First-principles data

Calculations on Ag2CuTaTe4 [P-42m] with r²SCAN+rVV10 and r²SCAN (remark: signs depend on the cell's orientation) yield a piezoelectric modulus e$_{14}$ of 0.10 C/m2 and a piezoelectric modulus e$_{36}$ of 0.10 C/m2. With r²SCAN+rVV10, we obtain for Ni6SbTe2 [I4mm] a spin polarization of the current (negative for minority spin) of 0.00 %, a root-mean-square band velocity at E$_F$ of 3.58 10⁵ m/s, a minimum plasma frequency over all directions of 1.75 eV, a ρ$_{0λ}$ of 13.3 10⁻¹⁶ Ω m², a product of bulk resistivity and mean free path along the most favourable axis of 9.7 10⁻¹⁶ Ω m² and a (ρλ)_max (worst axis) of 53.1 10⁻¹⁶ Ω m². With r²SCAN with HSE06 band edges, we obtain for Pr at the Ba position (Pr$_\text{Ba}$) in BaMo$_4$O$_8$(PO$_4$)$_2$ [I$\bar{4}$2m, No. 121] (remark: further charges may be stable) a zero-phonon line for hole capture in charge state 0 of 1.76 eV, a relaxation energy E$_{rel}$ (hole capture, initial charge 0) of 0.88 eV, an avg. phonon energy (h⁺ capture at q = 0) of 75 meV, a classical energy barrier for hole capture by multiphonon emission at charge 0 of 0.22 eV, an emission peak energy for radiative hole capture in charge state 0 of 0.88 eV and an emission linewidth at room temperature for hole capture by the 0 charge state of 0.64 eV. Calculations on CaYZn$_2$Ge$_2$ [P$\bar{3}$m1, No. 164] (on the lattice of CaYCu2Ge2) with HSE06 hybrid DFT (remark: without LO-TO splitting) yield a top zone-centre optical mode of 245 cm⁻¹. With r²SCAN+SOC, we obtain for holes in the valence band of Y$_2$MgPdO$_6$ [P2$_1$/c, No. 14] a maximum S²σ/τ at room temperature of 15 ×10¹⁰ W/(m K² s), a maximum S²σ/τ at 600 K of 22 ×10¹⁰ W/(m K² s) and a maximum S²σ/τ at 900 K of 24 ×10¹⁰ W/(m K² s). Calculations on La$_3$Ni$_2$Rh$_6$Pt [R$\bar{3}$m, No. 166] with r2SCAN meta-GGA yield a width of the hyperbolic frequency range of 0.00 eV and an average imaginary part of the interband relative permittivity (800–2500 nm) of 58. With r2SCAN meta-GGA, we obtain for ordered Zr$_{0.5}$Ti$_{0.5}$O$_2$ [P1, No. 1] (remark: signs depend on the cell's orientation) an EO coefficient r22 of -3.00 pm/V, an EO coefficient r23 of -2.27 pm/V, an EO coefficient r33 of 2.15 pm/V, an EO coefficient r43 of -1.07 pm/V, an EO coefficient r53 of -1.00 pm/V and an EO coefficient r32 of -0.87 pm/V. Calculations on Ag$_2$Cu [P4/nmm, No. 129] with DFT-LDA yield a DOS within ~0.2 eV of E$_F$ of 0.278 states/eV per atom. With r2SCAN meta-GGA, we obtain for ordered HgS$_{0.2}$Te$_{0.8}$ [Imm2, No. 44] (remark: without LO-TO splitting) a top zone-centre optical mode of 234 cm⁻¹. With r2SCAN meta-GGA, we obtain for In$_3$Sn$_2$ [Immm, No. 71] a mass per unit volume of 7.19 g/cm^3. Calculations on HfW2Sn [P21/m] with DFT (PBEsol) yield a cell volume per atom of 18.3 Å3/atom. Calculations on D019 Co$_3$Pt [P6$_3$/mmc, No. 194] (spins 120° order) with WC yield a DOS within ~0.2 eV of E$_F$ of 2.713 states/eV per atom and a largest local magnetic moment (spin contribution) of 1.044 μB. Calculations on alpha′-aluminum hydride (at 600 K) with r2SCAN meta-GGA yield a phonon thermal conductivity (κ$_{ph}$) of 15 W m⁻¹ K⁻¹, a lattice thermal conductivity κ$_{pure}$ of isotopically pure material of 15 W m⁻¹ K⁻¹, a phonon thermal conductivity κ$_{ph}$ in grains of size 100 nm of 11 W m⁻¹ K⁻¹, a lattice thermal diffusivity of 5.1 mm²/s, an isochoric volumetric heat capacity of 2.84 MJ/(m³ K) and a heat-capacity-weighted anharmonic linewidth-to-frequency ratio in percent of 3.6. Calculations on Ni$_5$Sb [Cmmm, No. 65] with r2SCAN meta-GGA yield a Ni 3d partial density of states at the Fermi level per eV per Ni atom of 1.27, a Sb 5s partial density of states at the Fermi level per eV per Sb atom of 0.077 and a Sb 5p partial density of states at the Fermi level per eV per Sb atom of 0.24. Calculations on Ba6ZnRu2O12 [C2/m] (at 600 K) with r2SCAN meta-GGA yield a phonon thermal conductivity (κ$_{ph}$) of 2.0 W m⁻¹ K⁻¹, a lattice thermal conductivity κ$_{pure}$ of isotopically pure material of 2.0 W m⁻¹ K⁻¹, a phonon thermal conductivity κ$_{ph}$ in grains of size 100 nm of 1.6 W m⁻¹ K⁻¹, a lattice thermal diffusivity of 0.78 mm²/s, an isochoric volumetric heat capacity of 2.53 MJ/(m³ K) and a heat-capacity-weighted anharmonic linewidth-to-frequency ratio in percent of 5.3. Calculations on La$_2$Pt$_4$Zn$_3$Al [P$\bar{4}$m2, No. 115] with r2SCAN meta-GGA yield a Bader volume averaged over La sites of 21.2 Å^3, a Bader volume averaged over Pt sites of 25.6 Å^3, a Bader volume averaged over Zn sites of 13.2 Å^3 and a Bader volume averaged over Al sites of 8.0 Å^3. With r²SCAN+rVV10, we obtain for BaPo [Fm-3m] an E$_{hull}$ of 0.0 meV atom⁻¹, a cohesion energy of 4.20 eV atom⁻¹, a mass per unit volume of 6.30 g/cm^3 and a ΔH$_f$ (incl. SOC) of -1.765 eV atom⁻¹. Measurements on it find a density of 6.3 g/cm³ (halite type). With r²SCAN+rVV10 with independent particles and G0W0's gap, where absorption reaches 1 per μm, we obtain for alpha-tin monosulfide (on the r2SCAN+rVV10 structure) (remark: by direct transitions alone, 0.37 eV above the indirect gap) a calculated optical band gap of 1.75 eV. Measurements on SnS (Pnma) find a band gap of 1.1 eV (orthorhombic, approximate). Calculations on UCo2Ni2In [P-4m2] with v2-sregTM yield a DOS within ~0.4 eV of E$_F$ of 1.170 states/eV per atom. Calculations on PbCuIrO$_5$ [C2/m, No. 12] with r²SCAN+U yield a N(E$_F$) with SOC of 0.21 per eV per atom. With r²SCAN+rVV10 with HSE06 band edges, we obtain for cubic GaSb(100) deposited on cubic Ge(100) a ΔE$_v$ (GaSb relative to Ge) of -0.238 eV and a ΔE$_c$ (GaSb relative to Ge) of -0.295 eV. In the lab, the interface of Ge with GaSb shows a valence band offset of 0.21 eV (Ge's edge is the higher) and a conduction band offset of 0.2 eV (in size, (110) face, amorphous Ge on GaSb(110), staggered gaps, photoemission). Calculations on Sn on Hf's site in amorphous HfO2 with HSE06 hybrid DFT (remark: this method missed its lab check; a learned potential made the glass; only 2 of 6 sites gave a value) yield a σ of the vertical level E − E$_V$ over sites, q = 0 → -1 of 0.06 eV. Calculations on CoFeSe$_2$ [P$\bar{4}$m2, No. 115] with r2SCAN meta-GGA yield an asymptotic Curie temperature of -631 K. With r²SCAN+U, we obtain for SrMnO$_2$I [Cmcm, No. 63] (at 600 K) a phonon thermal conductivity in the a direction inside one 100 nm grain of 1.4 W m⁻¹ K⁻¹, a lattice thermal conductivity along the b axis within a single 100 nm grain of 0.50 W m⁻¹ K⁻¹ and an intragrain lattice thermal conductivity along c for a grain size of 100 nm of 3.8 W m⁻¹ K⁻¹. With r2SCAN meta-GGA, we obtain for Mg$_3$Zn$_2$Ga [Cmmm, No. 65] a shortest Mg–Zn bond length of 2.82 Å and a shortest Mg–Ga bond length of 2.85 Å. Calculations on TiAgIn [Cmcm, No. 63] with r2SCAN meta-GGA yield an E$_{form}$ of -0.11 eV atom⁻¹. With r²SCAN+SOC, we obtain for holes in TiCoRuAl [F-43m] (remark: The undoped crystal's own electrons and holes change the coefficient by 10 μV/K or more up to 10¹⁹ per cm³ at 300 K, up to 10²⁰ at 600 K and up to 10²⁰ at 900 K, and the second set's often at heavier doping and lower temperature too. Those values hang on the gap, and on giving electrons and holes the same relaxation time. HSE06 gives these bands a gap of 0.80 eV) a S at carrier concentration 1e+18 cm⁻³ and T = 900 K of 14 uV/K, a S at carrier concentration 1e+19 cm⁻³ and T = 900 K of 21 uV/K, a S at carrier concentration 1e+20 cm⁻³ and T = 900 K of 86 uV/K and a S at carrier concentration 1e+21 cm⁻³ and T = 900 K of 94 uV/K. Calculations on cadmium telluromolybdate (CdMoTeO$_6$) [P$\bar{4}$2$_1$m, No. 113] with r²SCAN and r²SCAN+rVV10 yield a maximum polar-mode LO frequency ω$_{LO}$ of 974 cm⁻¹. With HSE06+SOC, we obtain for electron transport in ordered Cd$_{0.6}$Zn$_{0.4}$Te$_{0.2}$Se$_{0.8}$ [Imm2, No. 44] a S at carrier concentration 1e+18 cm⁻³ and T = 600 K of -311 uV/K and a S at carrier concentration 1e+19 cm⁻³ and T = 600 K of -136 uV/K. With DFT-LDA, we obtain for CaBiS$_2$Br [C2/m, No. 12] (remark: doubtful: it includes the strain energy of another functional's geometry) an E$_{form}$ of -1.39 eV atom⁻¹. With r²SCAN+U, we obtain for Co(VO)$_2$(PO$_4$)$_2$·4H$_2$O [P$\bar{1}$, No. 2] a bulk elastic modulus of 80 GPa. With r2SCAN meta-GGA, we obtain for an Al–As defect pair (Al$_\text{C}$–As$_\text{C}$) in carbon (C) [Fd$\bar{3}$m, No. 227] a pair binding energy (energy cost of separating the pair) for Al$_\text{C}$[+1] + As$_\text{C}$[+1] ⇌ (Al$_\text{C}$-As$_\text{C}$)[+2] of 0.08 eV, a pair binding energy (energy cost of separating the pair) for Al$_\text{C}$[0] + As$_\text{C}$[+1] ⇌ (Al$_\text{C}$-As$_\text{C}$)[+1] of -0.16 eV and a pair binding energy (energy cost of separating the pair) for Al$_\text{C}$[-1] + As$_\text{C}$[+1] ⇌ (Al$_\text{C}$-As$_\text{C}$)[0] of -0.35 eV.